DFT results

Sn3Si3N8 (C2) (+1% uniaxial strain along [001]) was studied in HSE06, where its longest distance from Si to its first shell of neighbours equals 1.803 Å and its mean transverse strain equals -0.367 %.